DFT results

According to HSE06, C14H17IO3 in P-1 has a calculated Eg^dir of 4.88 eV, a calculated band gap with SOC of 4.85 eV and a calculated minimum vertical band gap in the presence of SOC of 4.85 eV.